DFT results

r2SCAN+rVV10 gives diyttrium tritelluride (C2/c, monoclinic) an electron DOS mass m_de of 0.49 m_0, a 300 K effective density of conduction-band states N_C of 8.6e+18 cm⁻³, an E_CB2 − E_CB1 of 0.58 eV, an effective mass of a hole (m*_h) of 0.43 m_0, a density of states effective mass of holes of 0.50 m_0 and a valence band effective density of states N_v at 300 K of 8.8e+18 cm⁻³.
r2SCAN+U predicts that Fe1 Mg1 Mo3 O14 V1 (P2_1, monoclinic) has an electron DOS mass m_de of 10 m_0, a 300 K effective density of conduction-band states N_C of 8.4e+20 cm⁻³, a CB1–CB2 separation within the CBM spin channel of 0.06 eV, an effective mass of a hole (m*_h) of 24 m_0, a density of states effective mass of holes of 9.5 m_0 and a valence band effective density of states N_v at 300 K of 7.3e+20 cm⁻³.
r2SCAN+rVV10 gives La1 Rb3 Se6 Tb2 (C2/m, monoclinic) an electron DOS mass m_de of 1.3 m_0, a 300 K effective density of conduction-band states N_C of 3.9e+19 cm⁻³, an E_CB2 − E_CB1 of 0.28 eV, an effective mass of a hole (m*_h) of 0.86 m_0, a density of states effective mass of holes of 1.6 m_0 and a valence band effective density of states N_v at 300 K of 4.9e+19 cm⁻³.
r2SCAN+rVV10 predicts that Cl6 K1 Na1 Te1 (P312, trigonal) has an electron DOS mass m_de of 3.6 m_0, a 300 K effective density of conduction-band states N_C of 1.7e+20 cm⁻³, an E_CB2 − E_CB1 of 0.12 eV, an effective mass of a hole (m*_h) of 6.0 m_0, a density of states effective mass of holes of 5.9 m_0 and a valence band effective density of states N_v at 300 K of 3.6e+20 cm⁻³.
r2SCAN+U predicts that Co2 Ge3 O8 (C2/m, monoclinic) has an electron DOS mass m_de of 0.36 m_0, a 300 K effective density of conduction-band states N_C of 5.4e+18 cm⁻³, a CB1–CB2 separation within the CBM spin channel of 0.69 eV, an effective mass of a hole (m*_h) of 3.4 m_0, a density of states effective mass of holes of 6.0 m_0 and a valence band effective density of states N_v at 300 K of 3.7e+20 cm⁻³.
r²SCAN predicts that Cu2AsO5 (Cmcm) has an electron DOS mass m_de of 5.4 m_0, a 300 K effective density of conduction-band states N_C of 3.1e+20 cm⁻³, a CB1–CB2 separation within the CBM spin channel of 0.00 eV, an effective mass of a hole (m*_h) of 7.4 m_0, a density of states effective mass of holes of 12 m_0 and a valence band effective density of states N_v at 300 K of 1e+21 cm⁻³.
r²SCAN predicts that barium indium niobate (P4/mmm, tetragonal) has an electron DOS mass m_de of 1.4 m_0, a 300 K effective density of conduction-band states N_C of 4.2e+19 cm⁻³, an E_CB2 − E_CB1 of 1.78 eV, an effective mass of a hole (m*_h) of 0.66 m_0, a density of states effective mass of holes of 1.7 m_0 and a valence band effective density of states N_v at 300 K of 5.6e+19 cm⁻³.
r²SCAN predicts that Gd1 O8 Tl1 W2 (C2/c, monoclinic) has an electron DOS mass m_de of 3.8 m_0, a 300 K effective density of conduction-band states N_C of 1.9e+20 cm⁻³, a CB1–CB2 separation within the CBM spin channel of 0.16 eV, an effective mass of a hole (m*_h) of 1.6 m_0, a density of states effective mass of holes of 1.5 m_0 and a valence band effective density of states N_v at 300 K of 4.7e+19 cm⁻³.